titanium aluminum carbide (Ti8AlC4) [I4/m, no. 87] by DFT-r2SCAN → Tc with μ* = 0.10 0.62 K, Tc with μ* = 0.16 0.00 K
intermetallic Li2AgIn [F-43m, no. 216] by DFT-r2SCAN → Tc with μ* = 0.10 0.52 K, Tc with μ* = 0.16 0.00 K
famatinite Cu3SbS4 [I-42m] by PBEsol+SOC → Tc with μ* = 0.10 0.00 K, Tc with μ* = 0.16 0.00 K
Hf2AlN MAX phase [P63/mmc] by DFT-r2SCAN → Tc with μ* = 0.10 0.27 K, Tc with μ* = 0.16 0.00 K
nickel palladium silicide (Ni3PdSi4) [P21/m, no. 11] by DFT-r2SCAN → Tc with μ* = 0.10 0.00 K, Tc with μ* = 0.16 0.00 K
ZrTiSbP [P63mc, no. 186] by DFT-r2SCAN → Tc with μ* = 0.10 0.00 K, Tc with μ* = 0.16 0.00 K
L12 Cu3Ag by DFT-r2SCAN → Tc with μ* = 0.10 0.00 K, Tc with μ* = 0.16 0.00 K
intermetallic ScNiZn [Cmcm, no. 63] by DFT-r2SCAN → Tc with μ* = 0.10 0.40 K, Tc with μ* = 0.16 0.00 K
ZrTa2Al4 [I4/mmm] by PBEsol+SOC → Tc with μ* = 0.10 0.00 K, Tc with μ* = 0.16 0.00 K
intermetallic Li2AgPb [F-43m, no. 216] by DFT-r2SCAN → Tc with μ* = 0.10 0.74 K, Tc with μ* = 0.16 0.19 K
Ti4CO [I41md, no. 109] by DFT-r2SCAN → Tc with μ* = 0.10 0.00 K, Tc with μ* = 0.16 0.00 K
intermetallic Ta5Mo4Mn [P4/mmm, no. 123] by PBEsol+SOC → Tc with μ* = 0.10 0.00 K, Tc with μ* = 0.16 0.00 K
ZrPd2Pt5 [I4/mmm] by PBEsol+SOC → Tc with μ* = 0.10 0.00 K, Tc with μ* = 0.16 0.00 K
Ti8C5 [R-3m] by DFT-r2SCAN → Tc with μ* = 0.10 0.00 K, Tc with μ* = 0.16 0.00 K
yttrium copper telluride (Y2Cu2Te) [P-6m2, no. 187] by PBEsol+SOC → Tc with μ* = 0.10 0.41 K, Tc with μ* = 0.16 0.00 K
Rh3Si4 [Pnma] by DFT-PBEsol → Tc with μ* = 0.10 0.00 K, Tc with μ* = 0.16 0.00 K
iridium aluminum germanide (IrAl4Ge) [I41/amd, no. 141] by DFT-r2SCAN → Tc with μ* = 0.10 0.65 K, Tc with μ* = 0.16 0.00 K
Ti2Ge [P-62m] by DFT-r2SCAN → Tc with μ* = 0.10 0.00 K, Tc with μ* = 0.16 0.00 K